When rhombohedral Sb is calculated with DFT (PBEsol), the unit cell volume (hexagonal axes) is 179.2 Å³ and the number of atoms in the cell is 6. When YNi2GeSb [#42] is calculated with r2SCAN meta-GGA, the unit cell volume is 352.5 Å³ and the number of atoms in the cell is 20. We ran r2SCAN meta-GGA on MgBe6C2N2 [#166] and found that its unit cell volume (hexagonal axes) is 235.3 Å³ and its number of formula units Z is 3. When CaSnF6 [R-3] is calculated with r2SCAN meta-GGA, the unit cell volume (hexagonal axes, 24 atoms) is 410.6 Å³ and the volume per atom is 17.11 Å³. When Sc2Ti2Sn2N [#139] is calculated with WC, the unit cell volume (14 atoms) is 253.8 Å³. When Bi4O3S3 [#5] is calculated with r²SCAN+D3(BJ)-ATM, the unit cell volume is 433.7 Å³ and the number of atoms in the cell is 20. We ran DFT (PBEsol) on CuInBr4 [#82] and found that its unit cell volume (Z = 2) is 369.0 Å³. When TaCu2Zn3 [P4/mmm] is calculated with PET-MAD-S 1.6 (machine-learned potential), the unit cell volume (6 atoms) is 81.10 Å³. We ran DFT (PBEsol) on CrRh5 [#38] and found that its unit cell volume (Z = 2) is 157.6 Å³. We ran r²SCAN+rVV10 on NaH [Pm-3m] and found that its unit cell volume (2 atoms) is 24.58 Å³. When LiHF2 [#119] is calculated with HSE06 hybrid DFT, the unit cell volume (Z = 2) is 85.44 Å³. We ran MACE-MPA-0 (machine-learned potential) on Ti6AlInN2 [P4/mmm] and found that its unit cell volume is 144.8 Å³, its number of formula units Z is 1 and its volume per atom is 14.48 Å³. We ran HISS on Ti3Mo3Sb2 [#155] and found that its unit cell volume (hexagonal axes) is 390.3 Å³ and its number of formula units Z is 3. When NpOs2Si2 [#139] is calculated with r2SCAN meta-GGA, the unit cell volume (Z = 2) is 169.1 Å³. We ran DFT (PBEsol) on LiCa4B3N6 [#229] and found that its unit cell volume is 349.7 Å³ and its number of atoms in the cell is 28. When GeSnPCl [R3m] is calculated with PET-OMat-S (machine-learned potential) (remark: doubtful: it relaxed to a cell whose proportions differ from the given one's by over 8%), the unit cell volume (hexagonal axes) is 306.9 Å³ and the number of formula units Z is 3. We ran DFT (PBEsol) on CoGaGe [#129] and found that its unit cell volume is 83.81 Å³ and its number of formula units Z is 2. When AcLaTl2S4 [P2/m] is calculated with DFT (PBEsol), the unit cell volume (8 atoms) is 232.2 Å³. We ran HSE06 hybrid DFT on Hf3Ge2 [#127] and found that its unit cell volume is 188.5 Å³ and its number of formula units Z is 2. When Cs3CdGaTe4 [#19] is calculated with HSE06 hybrid DFT, the unit cell volume is 1693 Å³ and the number of atoms in the cell is 36. When Zn5Ga4Al2 [C2/m] is calculated with r2SCAN meta-GGA, the unit cell volume is 360.6 Å³, the number of formula units Z is 2 and the volume per atom is 16.39 Å³. When HfAlS2 [#166] is calculated with r2SCAN meta-GGA, the unit cell volume (hexagonal axes) is 250.1 Å³ and the number of atoms in the cell is 12. We ran r2SCAN meta-GGA on Mg3ScN3 [#62] and found that its unit cell volume is 349.7 Å³ and its number of atoms in the cell is 28. When Cs2SrMg2S4 [#12] is calculated with HSE06 hybrid DFT, the unit cell volume is 539.5 Å³ and the number of formula units Z is 2.